DFT results

GaSn2Bi [R3m]; r2SCAN+rVV10; real part of the dielectric function at 633 nm: -21; imaginary part of the dielectric function at 633 nm: 23
Hf$_4$C$_3$P [No. 166]; r2SCAN; real part of the dielectric function at 633 nm: 3.8; imaginary part of the dielectric function at 633 nm: 12
Zn$_2$AgZr [No. 63]; r2SCAN; real part of the dielectric function at 633 nm: -1.4; imaginary part of the dielectric function at 633 nm: 20
Ni$_9$Ta$_2$Ge [No. 123]; r2SCAN; real part of the dielectric function at 633 nm: 5.7; imaginary part of the dielectric function at 633 nm: 30
Ta$_2$NiCaN$_4$ [No. 63]; r2SCAN; real part of the dielectric function at 633 nm: 16; imaginary part of the dielectric function at 633 nm: 8.4
Hf$_6$NS [No. 148]; r2SCAN; real part of the dielectric function at 633 nm: 3.8; imaginary part of the dielectric function at 633 nm: 19
RhGe2 [C2/m]; r2SCAN; real part of the dielectric function at 633 nm: 13; imaginary part of the dielectric function at 633 nm: 25
AgPtCa$_6$ [No. 38]; r2SCAN; real part of the dielectric function at 633 nm: -9.2; imaginary part of the dielectric function at 633 nm: 6.6
Ca2Au2Pb [P4/mbm]; r2SCAN; real part of the dielectric function at 633 nm: -8.1; imaginary part of the dielectric function at 633 nm: 18
Cu$_2$LaCaGe$_4$ [No. 38]; r2SCAN; real part of the dielectric function at 633 nm: 0.39; imaginary part of the dielectric function at 633 nm: 17
Zn$_2$Ir$_2$CoMnTa$_2$ [No. 115]; r2SCAN; real part of the dielectric function at 633 nm: 12; imaginary part of the dielectric function at 633 nm: 18
W$_2$VB$_2$ [No. 127]; r2SCAN; real part of the dielectric function at 633 nm: 1.1; imaginary part of the dielectric function at 633 nm: 26